Computed values

We ran r2SCAN meta-GGA on YIr$_2$ (space group P6$_3$/mmc) and found that its Re ε$_r$ at 633 nm wavelength is -0.43 and its dielectric loss factor ε″ at 633 nm wavelength is 36.

We ran r2SCAN meta-GGA on MnPtCu$_2$ (space group P4/mmm) and found that its Re ε$_r$ at 633 nm wavelength is -7.3 and its dielectric loss factor ε″ at 633 nm wavelength is 33.

When ScMn$_2$Ni$_9$ (space group P4/mmm) is calculated with r2SCAN meta-GGA, the Re ε$_r$ at 633 nm wavelength is 9.3 and the dielectric loss factor ε″ at 633 nm wavelength is 30.

We ran r2SCAN meta-GGA on CaCu$_4$Ge$_2$ (space group R$\bar{3}$m) and found that its Re ε$_r$ at 633 nm wavelength is -8.1 and its dielectric loss factor ε″ at 633 nm wavelength is 13.